Calculated properties

Q: What does DFT-r2SCAN give for (NH4)2AlB5O10·4H2O [C2221]?
A: The unit cell volume is 1351 Å³, the number of atoms in the cell is 152 and the volume per atom is 8.890 Å³.

Task: estimate the DFT-HSE06 result for HfTi2PdNi3Sb4 [Pm].
Answer: unit cell volume (Z = 1) 202.1 Å³